DFT results

We ran DFT (r2SCAN) on MoNi4Pt4 (I4/mmm) and found that its molybdenum site moment is -0.09 μB, its nickel site moment is 0.65 μB and its platinum site moment is 0.11 μB.
We ran DFT (r2SCAN) on Cs3Ag2CuF9 (P-3m1) and found that its silver site moment is -0.16 μB and its copper site moment is 1.03 μB.
When ScTi2Zn9 (R-3m) is calculated with DFT (r2SCAN), the scandium site moment is 0.08 μB and the titanium site moment is 1.05 μB.
We ran DFT (r2SCAN) on YCo2GeP (I4mm) and found that its cobalt site moment is 0.77 μB.
When Pt2NiAl (Fm-3m) is calculated with DFT (r2SCAN), the platinum site moment is -0.03 μB and the nickel site moment is 0.53 μB.
When Mn2Fe2Ni2GaAl (P-4m2) is calculated with DFT (r2SCAN), the aluminum site moment is -0.04 μB.
When YUF6 (Fm-3m) is calculated with r2SCAN+U, the uranium site moment is 2.50 μB.
We ran r2SCAN+U+rVV10 on KCu2MoCl8 (P-1) and found that its copper site moment is -0.35 μB and its molybdenum site moment is 1.47 μB.
When CrAl8 (I4/mmm) is calculated with DFT (r2SCAN), the chromium site moment is 3.01 μB.
We ran r2SCAN+U+rVV10 on KMgFe2Cl8 (C2/m) and found that its iron site moment is 3.72 μB.
We ran r2SCAN+U on CuMg6CoO8 (P4/mmm) and found that its copper site moment is 0.65 μB.
When Ca8InGa2 (C2/m) is calculated with DFT (r2SCAN), the indium site moment is -0.08 μB.
We ran DFT (r2SCAN) on LaHfCo10 (Pmmm) and found that its lanthanum site moment is -0.26 μB and its hafnium site moment is -0.33 μB.
When NiPt5 (C2/m) is calculated with DFT (r2SCAN), the nickel site moment is 1.18 μB.
When InUCl4 (C2/c) is calculated with r2SCAN+U, the uranium site moment is 2.70 μB.
When Rb3NpF6 (P21/c) is calculated with r2SCAN+U, the neptunium site moment is 3.43 μB.
When Na2CeSnI8 (P2/m) is calculated with r2SCAN+rVV10, the cerium site moment is 0.80 μB.
We ran r2SCAN+U on Sr2CrF8 (C2/m) and found that its chromium site moment is 1.62 μB.
When GaCrVO6 (P4_2nm) is calculated with r2SCAN+U, the chromium site moment is 1.76 μB and the vanadium site moment is 0.11 μB.
We ran r2SCAN+U on CsK2CeBr6 (P2_1/c) and found that its cerium site moment is 1.00 μB.
When Ag3IrBr2Cl6 (C2/m) is calculated with r2SCAN+rVV10, the iridium site moment is 0.09 μB and the bromine site moment is 0.05 μB.
We ran DFT (r2SCAN) on LaCo4Cu (P-6m2) and found that its lanthanum site moment is -0.22 μB.
When BaCa2LaRu (P4/mmm) is calculated with DFT (r2SCAN), the barium site moment is 0.19 μB and the ruthenium site moment is 0.19 μB.
We ran r2SCAN+rVV10 on C32H26CoF6N2O6 (P-1) and found that its nitrogen site moment is 0.03 μB and its cobalt site moment is 2.57 μB.
We ran r2SCAN+rVV10 on Rb4LaNp3Se8 (R-3m) and found that its neptunium site moment is 3.76 μB.
We ran DFT (r2SCAN) on Ti2Ni9Zn (P4/mmm) and found that its titanium site moment is -0.09 μB.
When LaNpCl6 (P-6) is calculated with r2SCAN+U, the neptunium site moment is 3.79 μB.
When LiSr3MoO6 (C2/c) is calculated with r2SCAN+U, the molybdenum site moment is 0.52 μB.
When LaCoAsO6 (C2) is calculated with r2SCAN+U, the cobalt site moment is 0.91 μB.
When VFeCoRh (I-4m2) is calculated with DFT (r2SCAN), the vanadium site moment is -1.33 μB, the iron site moment is 2.87 μB, the cobalt site moment is 1.81 μB and the rhodium site moment is 0.37 μB.
When RbSrTiBr6 (Cc) is calculated with r2SCAN+U+rVV10, the titanium site moment is 0.88 μB.
We ran DFT (r2SCAN) on Mn3CrTe4 (P-3m1) and found that its chromium site moment is -3.64 μB.